According to HSE06, NiPd2Zn (Fm-3m) has a net magnetic moment μ of 0.26 μ_B/atom. At the HSE06+D3 level, CdZnTeSe (R3m) shows a net magnetic moment μ of 0.00 μ_B/atom. According to r2SCAN, FeNi₈Pd₃ (Pm) has a net magnetic moment μ of 0.83 μ_B/atom. According to r2SCAN, Ta4NiP (Cccm) has a net magnetic moment μ of 0.00 μ_B/atom. At the r2SCAN level, Pd₅Cu (Cmmm) shows a net magnetic moment μ of 0.11 μ_B/atom. According to r²SCAN+U, NiTiMoO6 (P-31c) has a net magnetic moment μ of 0.00 μ_B/atom. According to r2SCAN, Ga₁₆Sn₇OsO₃₂ (Cm) has a net magnetic moment μ of 0.00 μ_B/atom. At the r2SCAN level, AgPdMoO₅ (C2/c) shows a net magnetic moment μ of 0.12 μ_B/atom. At the LDA level, CuCr₂Se₄ (Fd3̄m) shows a net magnetic moment μ of 0.72 μ_B/atom. Experiment gives CuCr2Se4 (Fd-3m) a saturation moment per atom of 0.706 μB (spinel, 4 K). At the r²SCAN+rVV10 level, Tl3Sr2US6 (C2/m) shows a net magnetic moment μ of 0.00 μ_B/atom. At the r2SCAN level, Hf2ZrAlC2 (P63/mmc) shows a net magnetic moment μ of 0.00 μ_B/atom. According to r²SCAN+rVV10, LiAg₂PdBr₆ (P1) has a net magnetic moment μ of 0.00 μ_B/atom. At the HSE06 level, MgMo2O7 (P21/c) shows a net magnetic moment μ of 0.00 μ_B/atom. At the r2SCAN level, silver iron sulfide (I4̄2d) shows a net magnetic moment μ of 0.00 μ_B/atom. At the r2SCAN level, Ba2La7As3S6 (I4/mmm) shows a net magnetic moment μ of 0.00 μ_B/atom. At the r2SCAN level, YFeCo3B (P6/mmm) shows a net magnetic moment μ of 0.00 μ_B/atom. Experimentally, it has a saturation moment per atom of 0.717 μB. According to HSE06, Co₂Mn₃O₈ (Pmn2₁) has a net magnetic moment μ of 0.23 μ_B/atom. According to r2SCAN, barium antimonate (Cmcm) has a net magnetic moment μ of 0.00 μ_B/atom. According to r2SCAN, Ti₃Nb₂Co₂ (C2/m) has a net magnetic moment μ of 0.06 μ_B/atom. According to optPBE-vdW, a (101̄0)-oriented Co₅Pd surface (P3̄m1) (8.8 Å film) has a net magnetic moment μ of 1.49 μ_B/atom. At the r2SCAN level, Nb6GaC4 (Cmcm) shows a net magnetic moment μ of 0.00 μ_B/atom. At the r²SCAN+rVV10 level, MnIn₆Bi₂ (Amm2) shows a net magnetic moment μ of 0.00 μ_B/atom. According to r2SCAN, Sn₃VO₅ (Pmmn) has a net magnetic moment μ of 0.00 μ_B/atom. At the r2SCAN level, K₃NaHg₂F₉ (P3̄m1) shows a net magnetic moment μ of 0.07 μ_B/atom. At the r²SCAN+rVV10 level, germanium monoselenide (C2/m) shows a net magnetic moment μ of 0.00 μ_B/atom. According to r2SCAN, Ti₂CuGa (P4/mmm) (remark: the magnetic order is undecided) has a net magnetic moment μ of 0.45 μ_B/atom. At the r2SCAN level, ordered Zr₀.₅Ti₀.₅In (P4/mmm) shows a net magnetic moment μ of 0.25 μ_B/atom. At the r²SCAN+rVV10 level, Rb₃CeU₂S₆ (C2/m) shows a net magnetic moment μ of 0.58 μ_B/atom. According to r2SCAN, Li₂TaO₃ (Pmc2₁) has a net magnetic moment μ of 0.00 μ_B/atom. According to r2SCAN, LaCu₁₁Al (C2/m) has a net magnetic moment μ of 0.00 μ_B/atom. At the r2SCAN level, Ba₃Ti₂O₇ (I4/mmm) shows a net magnetic moment μ of 0.00 μ_B/atom. According to r2SCAN, Mo₃B (P3̄1m) has a net magnetic moment μ of 0.00 μ_B/atom.